First-principles data

r2SCAN gives NiPd2Sb4 [No. 12] a total DOS at the Fermi energy calculated with SOC of 0.41 per eV per atom.
r2SCAN gives MgGe(PO4)2 [No. 12] an rms displacement of Mg along the a axis at 298 K of 0.076 Å, a √⟨u_b²⟩ of Mg at 298 K of 0.108 Å, an rms displacement of Mg along c at 298 K of 0.080 Å, an rms displacement of Ge along the a axis at 298 K of 0.056 Å, a √⟨u_b²⟩ of Ge at 298 K of 0.059 Å and an rms displacement of Ge along c at 298 K of 0.060 Å.
PBEsol predicts that a Fe_Mn center in Mn4Ir7Ge6 [No. 229] (sublattice concentration 1/8) (remark: not the ground state) has a density of states within about 0.4 eV of the Fermi energy of 0.671 states/eV per atom, a spin polarization P close to the Fermi level of 6.05 %, a total magnetic moment per cell of 32.56 Bohr magnetons and a max. atomic spin moment ms of 3.810 Bohr magnetons.
r2SCAN gives Mn23C6 [No. 225] a free-carrier plasma frequency of 1.34 eV, an rms band velocity at the Fermi level of 1.37 ×10⁵ m/s, a resistivity–mean free path product (ρλ) of 39.8 ×10⁻¹⁶ Ω m² and a transport spin polarization of -32 %.
r2SCAN+U+rVV10 predicts that K6Mn3Br14 [No. 143] has an absolute difference between majority- and minority-spin VBM energies of 0.70 eV and an absolute difference between majority- and minority-spin CBM energies of 2.37 eV.
OFR2 predicts that HfZrAsP [No. 187] has a density of states within about 0.2 eV of the Fermi energy of 0.272 states/eV per atom.
r2SCAN gives PrRh2P2 [No. 129] a shear modulus μ of 74.1 GPa, a Young modulus of 194 GPa, a Poisson ratio (ν) of 0.31, a density ρ of 8.14 g cm⁻³, a bulk modulus of elasticity of 167 GPa and an A^U of 0.10.
r2SCAN+rVV10 gives Tl8S3I2 [No. 12] a density ρ of 7.25 g cm⁻³, a decomposition energy ΔEd (compound minus competing phases) of 73 meV per atom and a cohesive energy of 2.83 eV/atom.
r2SCAN gives NaIrGe [No. 129] a calculated bandgap of 0.00 eV.
r2SCAN gives a Lu_Mg center in magnesium aluminium oxide spinel [No. 227] (sublattice concentration 1/8) a calculated largest spacing between adjacent energy levels near the Fermi level of 5.871 eV and a calculated HOMO-LUMO gap of 0.000 eV.
HSE06 gives PbNb5Se8 [C2/m] a calculated bandgap of 0.00 eV.
r2SCAN predicts that the (105) surface of YZr2N2 [Immm] has a surface energy σ of 1.57 J/m^2.